Computed values

* wurtzite AlAs [P63mc], Al on As's site: r2SCAN with HSE06 band edges ZPL of the conduction-band-to-defect transition (initial charge state 0) 1.33 eV, E_rel (e⁻ capture at q = 0) 0.23 eV, average phonon energy for electron capture in charge state 0 36 meV, luminescence peak if a centre of charge 0 captures an electron radiatively 1.10 eV
* AlPd2Y [P6_3/mmc]: DFT-PBEsol electronic density of states near the Fermi level (within about 0.4 eV) 0.542 states/eV per atom
* IrLa4AsSe2 [P2/m]: r2SCAN+rVV10 imaginary part of the interband dielectric function at 3 eV 10, imaginary part of the interband dielectric function at 5 eV 9.2
* P2_13 PdGa(111) deposited on P-3m1 CaZn2P2(0001): r2SCAN+rVV10 (remark: this method failed a lab check: work of separation) ideal work of separation (W_sep) 1.94 J m-2
* Ga5CuIrLa [Imm2]: DFT-r2SCAN unscreened Drude plasma energy 4.41 eV, smallest eigenvalue of the unscreened plasma frequency tensor 3.77 eV, lowest plasmon frequency 14.14 eV, localized surface plasmon resonance quality factor −ε_1/ε_2 at 633 nm 0.07, absorptance averaged over the solar spectrum in the opaque limit 39 %, visible light transmission (VLT) through a 10 nm film 21 %
* SnGa2Te [P-4m2]: DFT-HSE06 formation energy -0.2 eV/atom
* Zn6AuNi5 [Cmmm]: DFT-r2SCAN free-carrier plasma frequency 6.44 eV, v_F,rms 8.55 ×10⁵ m/s, interconnect figure of merit ρλ 10.4 ×10⁻¹⁶ Ω m², ħω_p,min 5.45 eV, max. plasma freq. 8.01 eV, ρλ product along the best axis 6.80 ×10⁻¹⁶ Ω m²
* Ga2InI3 [I4/mmm]: r2SCAN+rVV10 energy above the ground-state hull 127 meV per atom, cohesive energy 2.50 eV/atom, density 4.80 g/cm^3, formation enthalpy with spin-orbit coupling -0.311 eV/atom
* amorphous HfSiO4, Ge on Hf's site, mean over sites: DFT-r2SCAN (remark: the same calculation in HSE06 failed its lab check; a learned potential made the glass) (+/0) CTL above the VBM 0.03 eV, (0/-) CTL above the VBM 3.15 eV, (-/2-) CTL above the VBM 2.59 eV, (0/2-) CTL above the VBM 2.87 eV
* In3RbO5 [Pnma], (001) slab: DFT-r2SCAN adsorption energy E_ads of H2O on a surface metal or metalloid cation -0.91 eV
* Pu2CrNaN4 [Cmcm]: DFT-r2SCAN Cr 3d contribution to N(E_F) in states per eV per Cr atom 0.20, Pu 6d contribution to N(E_F) in states per eV per Pu atom 0.11, Pu 5f contribution to N(E_F) in states per eV per Pu atom 1.17, N 2p contribution to N(E_F) in states per eV per N atom 0.064
* YTi0.5Al0.5O3 [Pnma], configurationally random alloy: r2SCAN+U mixing enthalpy 17.2 meV per atom, regular solution parameter Ω 0.345 eV per shared site, total spin moment per atom 0.10 μ_B/atom, density 5.29 g/cm^3, deviation from Vegard's law, (V − V_Vegard)/V_Vegard 0.5 %
* Cu5Ag [P-62m]: PBEsol+D3(BJ) electronic density of states near the Fermi level (within about 0.2 eV) 0.306 states/eV per atom
* orthorhombic antimony(III) selenide [Pnma], structure from r2SCAN with the rVV10 vdW correction: r2SCAN+rVV10 with independent particles and r2SCAN+rVV10's gap (remark: at long wavelengths) real part of the refractive index 4.08, optical anisotropy Δn 0.753 [observed: refractive index = 4.05 (at 1550 nm, crystalline state, ellipsometry)]
* GaHg2AgSe4 [I-42m], (001) slab, terminated by half a plane of Hg, with 2 Se beneath: r2SCAN+rVV10 outward displacement of the outermost Hg atoms relative to the slab centre -1.30 Å
* PtCuO2 [Pmmm]: r2SCAN+U volume-normalized absorption cross section of a small nanosphere in water (400–700 nm) 28 μm²/μm³, volume-normalized absorption cross section of a small nanosphere in water (700–1350 nm) 4.4 μm²/μm³